Computed values

Within HSE06 fit to orders, Ba4FMn2O11SbTa [I4_1md, #109] (transition: Néel) is found to have a molecular-field Néel point (HSE06 fit to ordered spin states) of 212 K, a HSE06 Weiss constant from a fit to ordered spin states of 154 K, a HSE06 spin-wave bandwidth from exchange constants fitted to magnetic orderings of 51 meV and a HSE06 magnon velocity vm by the energy-mapping method of 2.8 km/s.
Within HSE06 fit to orders, Fe2O4Pb [Ama2, #40] (transition: Néel) is found to have a molecular-field Néel point (HSE06 fit to ordered spin states) of 1188 K, a HSE06 Weiss constant from a fit to ordered spin states of -1232 K, a HSE06 spin-wave bandwidth from exchange constants fitted to magnetic orderings of 122 meV and a HSE06 magnon velocity vm by the energy-mapping method of 38.4 km/s.
Within HSE06 fit to orders, Cr2O12Si5 [C2, #5] (transition: Néel) is found to have a molecular-field Néel point (HSE06 fit to ordered spin states) of 1040 K, a HSE06 Weiss constant from a fit to ordered spin states of -1263 K, a HSE06 spin-wave bandwidth from exchange constants fitted to magnetic orderings of 126 meV and a HSE06 magnon velocity vm by the energy-mapping method of 47.3 km/s.
BaO9Sr2Tc3 [I4/mmm, #139] (transition: Néel) was studied in HSE06 fit to orders, where its molecular-field Néel point (HSE06 fit to ordered spin states) equals 1356 K, its HSE06 Weiss constant from a fit to ordered spin states equals -1827 K, its HSE06 spin-wave bandwidth from exchange constants fitted to magnetic orderings equals 254 meV and its HSE06 magnon velocity vm by the energy-mapping method equals 83.6 km/s.